Simulation summary

According to DFT-HSE06, RuCaBa$_2$O$_6$ [I4/m] (remark: not the ground state) has an atomic volume of 14 Å^3/atom.

At the r2SCAN+U level, Ti5O6 [Cc] shows an atomic volume of 11 Å^3/atom.

At the DFT-r2SCAN level, Y2Au8Ga [Immm] shows an atomic volume of 20 Å^3/atom.

According to DFT-r2SCAN, GaCa$_2$Ge$_2$ [P4/mbm] has an atomic volume of 22 Å^3/atom.

At the DFT-r2SCAN level, Pd$_6$HfMg [P4/mmm] shows an atomic volume of 16 Å^3/atom.

At the DFT-r2SCAN level, IrFeB [Fdd2] shows an atomic volume of 12 Å^3/atom.

According to r2SCAN+rVV10, SrBaTe$_2$ [P4/mmm] has an atomic volume of 40 Å^3/atom.

According to DFT-PBEsol, CuAgIn2Te4 [Pm] (2 + 2 superlattice) has an atomic volume of 31 Å^3/atom.